Calculated properties

germanium monoselenide (GeSe) (space group No. 63) by r2SCAN+D4 -> magnetic moment per formula unit 0.00 μB